Computed values

InAlCdO$_{4}$ [#74] by PBEsol => cell volume V 338.1 Å³, number of formula units Z 4
Cu2Fe5Pd [Imm2] by PBEsol => cell volume V (Z = 2) 189.0 Å³, volume per atom 11.81 Å³
bismuth(III) oxide [#159] by PBEsol => cell volume V 306.5 Å³, number of formula units Z 4
SeS$_{3}$ [#229] by LDA => cell volume V 139.5 Å³, number of formula units Z 2
Sr3STeSe [P2/m] by SevenNet-0 (machine-learned potential) => cell volume V 388.8 Å³, number of formula units Z 2, volume per atom 32.40 Å³
CoMgY$_{2}$ [#123] by r2SCAN => cell volume V (4 atoms) 95.88 Å³
FeGa [Cmcm] by HSE06 (remark: not the ground state) => cell volume V 113.4 Å³, number of formula units Z 4
H7P3O5Cl2 [P1] by r2SCAN+D3 => cell volume V 235.6 Å³, number of formula units Z 1, volume per atom 13.86 Å³
cotunnite-type CaH2 [Pnma] by r2SCAN => cell volume V (12 atoms) 141.5 Å³, volume per atom 11.79 Å³
SrAl2Ga2S7 [P-1] by r2SCAN => cell volume V (Z = 2) 587.7 Å³
Al$_{2}$GaCo [#136] by PBE => cell volume V (16 atoms) 247.5 Å³
LaLuNb2O8 [I-4] by r2SCAN => cell volume V 311.8 Å³, number of atoms in the cell 24, volume per atom 12.99 Å³
Ga$_{4}$GeC$_{4}$ [#186] by r2SCAN => cell volume V 220.7 Å³, number of atoms in the cell 18
CsCl-type AlIr by PBE => cell volume V 27.43 Å³, number of formula units Z 1, volume per atom 13.71 Å³
zinc metasilicate [#194] by r2SCAN => cell volume V (10 atoms) 93.80 Å³
Ir$_{6}$O [#164] by r2SCAN => cell volume V (Z = 2) 194.2 Å³